DFT results

Nb₂BC [Cmcm] was studied in r2SCAN, where its elastic constant (C44) equals 148 GPa, its elastic constant (C55) equals 255 GPa and its elastic constant (C66) equals 141 GPa.
Within r²SCAN+rVV10 and HSE06, MnSnS₄ [P2/m] is found to have an electronic permittivity of 9.64, an ionic permittivity of 6.70, a refractive index of 3.11, a birefringence of 1.342, a reflectance below the gap of 0.263 and an electronic polarisability of 22.4 Å³ per formula unit.
defect chalcopyrite HgGa₂Te₄ was studied in r²SCAN + spin-orbit coupling, where its valence split off energy equals 0.84 eV, its valence spin splitting equals 0.00 meV, its conduction spin splitting equals 0.00 meV and its conduction spin splitting coefficient α equals 0.19 eV Å.
La2CuInS5 [Pnma] was studied in r2SCAN, where its electrons per atom (filled shells, La 5d) equals 1.8, its electrons per atom (filled shells, La 4f) equals 0.2, its band centre from the valence band top (filled shells, La 4f) equals -2.08 eV, its electrons per atom (filled shells, Cu 3d) equals 9.7, its band centre from the valence band top (filled shells, Cu 3d) equals -1.90 eV and its electrons per atom (filled shells, In 5s) equals 0.9.
Within r²SCAN+rVV10, In₂SnSe₄ [C2/m] is found to have a permittivity at 633 nm (ε1) of 13 and a permittivity at 633 nm (ε2) of 5.5.
LiSr₂La₃Al₂Ta₂O₁₅ [R3̄c] was studied in HSE06, where its calculated band gap equals 5.4 eV.
Cs₃Rb₃Te₂Se₄ [P6̄2m] was studied in r²SCAN+rVV10 shifted to the HSE06 gap, where its calculated onset above band gap equals 1.89 eV, its onset of direct absorption at 10 per μm equals 3.37 eV, its direct absorption at 589 nm equals 0.50 per μm and its efficiency of an ideal solar cell 0.5 μm thick by direct absorption equals 7.4 %.
Within r2SCAN, CeU₂S₅ [Pna2₁] is found to have an electrons per atom (filled shells, S 3p) of 4.5 and a band centre from the valence band top (filled shells, S 3p) of -3.52 eV.